{"compound": "AlB2-type YB2", "space_group": "P6/mmm", "method": "B3LYP", "cell volume [Å³]": 36.78, "number of atoms in the cell": 3}